- KGaGe in P6_3/mmc, hexagonal: DFT (r2SCAN) average volume per atom 27.9 Å³/atom